{"compound": "Rb4BiSbI10O30", "space_group": "C2, No. 5", "method": "r²SCANh", "formation energy from the elements [eV atom⁻¹]": -0.68}
{"compound": "Tl2TeAt4", "space_group": "I4/mmm, No. 139", "method": "r²SCAN+rVV10", "formation energy from the elements [eV atom⁻¹]": -0.31}
{"compound": "yttrium tetraboride (YB4)", "space_group": "P4/mbm, No. 127", "method": "r²SCAN", "formation energy from the elements [eV atom⁻¹]": -0.66, "experiment": "formation enthalpy = -261.7 kJ/mol (UB4 type, 298 K, reaction calorimetry with Pt)"}
{"compound": "ordered W0.2Mo0.8", "space_group": "I4/m, No. 87", "method": "r²SCAN", "formation energy from the elements [eV atom⁻¹]": 0.00}